Simulation summary

CrAl (Pnma, orthorhombic) was studied in PBEsol+DMFT, where its γ equals 1.568 mJ/(mol K²).
Within r2SCAN+rVV10, Sr2CaGeN (P4/mmm, tetragonal) is found to have a formation energy relative to the convex hull of 64 meV per atom, a cohesive energy of 3.75 eV/atom, a DOS(EF) of 0.60 per eV per atom, a γ_bare of 7.10 mJ/(mol K²) and a D_calc of 3.97 g/cm3.
Within r2SCAN+rVV10, CuCoMnSe3 (P2_1/m, monoclinic) is found to have a formation energy relative to the convex hull of 133 meV per atom, a cohesive energy of 3.84 eV/atom, a DOS(EF) of 0.32 per eV per atom, a γ_bare of 4.50 mJ/(mol K²) and a D_calc of 5.76 g/cm3.
NbSeS (P3m1, trigonal) (2/2 superlattice) was studied in PBEsol+DMFT, where its γ equals 5.301 mJ/(mol K²).
NaYRuH6 (F-43m, cubic) was studied in DFT (r2SCAN), where its constant-volume heat capacity at 50 K equals 18.0 J/(mol K), its constant-volume heat capacity at 100 K equals 47.7 J/(mol K), its constant-volume heat capacity at 200 K equals 81.0 J/(mol K), its constant-volume heat capacity at 298 K equals 108.0 J/(mol K), its constant-volume heat capacity at 600 K equals 162.9 J/(mol K) and its constant-volume heat capacity at 1000 K equals 194.4 J/(mol K).
Sc2CoAg (P4/mmm, tetragonal) was studied in PBEsol+DMFT, where its γ equals 11.832 mJ/(mol K²).
Hf2FeCo6 (C2/m) (+1% biaxial strain in the (010) plane) was studied in PBEsol+DMFT, where its γ equals 103.95 mJ/(mol K²).
Within r2SCAN+rVV10, C20H20F6O4PS12 (P-1) is found to have a formation energy relative to the convex hull of 219 meV per atom, a cohesive energy of 4.48 eV/atom, a DOS(EF) of 0.09 per eV per atom, a γ_bare of 13.2 mJ/(mol K²) and a D_calc of 1.94 g/cm3.
Ni2InSn (P63/mmc) was studied in PBEsol+DMFT, where its γ equals 3.852 mJ/(mol K²).
Li2ZrSnSe4 (P2/m, monoclinic) was studied in DFT (r2SCAN), where its formation energy relative to the convex hull equals 55 meV per atom, its cohesive energy equals 3.99 eV/atom, its DOS(EF) equals 0.11 per eV per atom, its γ_bare equals 2.08 mJ/(mol K²), its D_calc equals 4.99 g/cm3 and its ΔHf (incl. SOC) equals -1.211 eV/atom.
CoGaSn (F-43m, cubic) was studied in DFT (PBEsol), where its lowest zone-center optical phonon frequency (negative if imaginary) equals 159.5 cm⁻¹, its mean linear thermal expansivity at 300 K equals 13.03 ppm/°C, its average Grüneisen parameter at 300 K equals 1.962, its isobaric heat capacity Cp at T = 300 K equals 74.40 J/(mol K) and its S(298.15 K) equals 108.27 J/(mol K).
Within DFT (PBEsol), Hf2MoPt (Fm-3m, cubic) is found to have a lowest zone-center optical phonon frequency (negative if imaginary) of 134.8 cm⁻¹, a mean linear thermal expansivity at 300 K of 7.019 ppm/°C, an average Grüneisen parameter at 300 K of 1.786, an isobaric heat capacity Cp at T = 300 K of 97.92 J/(mol K) and a S(298.15 K) of 147.08 J/(mol K).
Within DFT (r2SCAN), Zr3PtC (Cmcm) is found to have a formation energy relative to the convex hull of 0.0 meV per atom, a cohesive energy of 7.02 eV/atom, a DOS(EF) of 0.52 per eV per atom, a γ_bare of 6.10 mJ/(mol K²), a D_calc of 9.02 g/cm3 and a ΔHf (incl. SOC) of -0.947 eV/atom.
Ti3VRh2 (P4/mmm, tetragonal) was studied in DFT (r2SCAN), where its formation energy relative to the convex hull equals 21 meV per atom, its cohesive energy equals 5.54 eV/atom, its DOS(EF) equals 0.62 per eV per atom, its γ_bare equals 8.70 mJ/(mol K²) and its D_calc equals 7.45 g/cm3.
Within r2SCAN+U, NiGa2CrO6 (C2/c) is found to have a formation energy relative to the convex hull of 70 meV per atom, a DOS(EF) of 0.03 per eV per atom, a γ_bare of 0.8 mJ/(mol K²) and a D_calc of 5.48 g/cm3.
Within DFT (r2SCAN), Sc3RuIn3Ge2 (P-62m, hexagonal) is found to have a formation energy relative to the convex hull of 66 meV per atom, a cohesive energy of 4.30 eV/atom, a DOS(EF) of 0.30 per eV per atom, a γ_bare of 6.48 mJ/(mol K²) and a D_calc of 6.70 g/cm3.
Within r2SCAN+rVV10, Ba4Ga4SnSe12 (P-42_1c, tetragonal) is found to have a lattice vibrational entropy at 50 K of 143 J/(mol K), a lattice vibrational entropy at 100 K of 357 J/(mol K), a lattice vibrational entropy at 200 K of 659 J/(mol K), a lattice vibrational entropy at 298 K of 855 J/(mol K), a lattice vibrational entropy at 600 K of 1212 J/(mol K) and a lattice vibrational entropy at 1000 K of 1478 J/(mol K).
Within DFT (r2SCAN), Cs2Pt3PaO12 (R-3m) is found to have a formation energy relative to the convex hull of 85 meV per atom, a cohesive energy of 4.58 eV/atom, a DOS(EF) of 0.41 per eV per atom, a γ_bare of 17.3 mJ/(mol K²), a D_calc of 7.36 g/cm3 and a ΔHf (incl. SOC) of -1.349 eV/atom.
Within r2SCAN, harmonic, Sc4Al2O (I4/mmm) is found to have an upper bound over lower bound of the lowest forbidden phonon frequency range (DFT-r2SCAN, 1 if there is none) of 1.27, a zero-point energy EZP from r2SCAN phonons of 44.5 meV per atom and a phonon entropy at 298 K calculated with r2SCAN of 177.1 J/(mol K).
HfCrZn11 (C2/m, monoclinic) was studied in DFT (r2SCAN), where its formation energy relative to the convex hull equals 62 meV per atom, its cohesive energy equals 2.07 eV/atom, its DOS(EF) equals 0.25 per eV per atom, its γ_bare equals 7.8 mJ/(mol K²), its D_calc equals 8.24 g/cm3 and its ΔHf (incl. SOC) equals -0.068 eV/atom.
Within DFT (r2SCAN), MoFeSi (F-43m, cubic) is found to have a constant-volume heat capacity at 50 K of 5.4 J/(mol K), a constant-volume heat capacity at 100 K of 25.5 J/(mol K), a constant-volume heat capacity at 200 K of 53.4 J/(mol K), a constant-volume heat capacity at 298 K of 63.9 J/(mol K), a constant-volume heat capacity at 600 K of 71.7 J/(mol K) and a constant-volume heat capacity at 1000 K of 73.8 J/(mol K).
Within PBEsol+DMFT, HfMoS3Te (P3m1, trigonal) is found to have a γ of 7.014 mJ/(mol K²).
Within r2SCAN+rVV10, Ba8CuAu3 (R-3m) is found to have a formation energy relative to the convex hull of 38 meV per atom, a cohesive energy of 3.14 eV/atom, a DOS(EF) of 0.82 per eV per atom, a γ_bare of 23.2 mJ/(mol K²), a D_calc of 5.10 g/cm3 and a ΔHf (incl. SOC) of -0.358 eV/atom.
Within r2SCAN+DMFT at 600 K with a fixed double counting, Ti3CSb (Cmcm) is found to have a magnetic-ion share of the DMFT DOS at the gap edge where that share is smaller (0 if gapless or if a wide band sets the gap) of 0.00 % and an electronic heat capacity coefficient by DMFT of 7.05 mJ/(mol K²).